{"compound": "triclinic CuPbAsO4", "space_group": "P-1, No. 2", "system": "-0.75% isotropic strain within the (001) plane", "method": "r²SCAN", "lattice constant a [Å]": 4.830, "lattice constant b [Å]": 5.801, "lattice constant c [Å]": 8.033, "density [g/cm³]": 6.396, "mean distance to the nearest neighbour [Å]": 1.812, "shortest distance from As to its first shell of neighbours [Å]": 1.680}